Calculated properties

## Na2LiInI6 [R3]
r2SCAN+rVV10 results
⟨q_Bader⟩(Na): 0.86 e
⟨q_Bader⟩(Li): 0.91 e
⟨q_Bader⟩(In): 1.24 e
⟨q_Bader⟩(I): -0.64 e